First-principles data

[DFT (r2SCAN)] Si2GeSn in P3m1, (11-20) surface, 8.1 Å film, hydrogen-capped: surface energy relative to the bulk and H2 molecules = 0.187 J/m²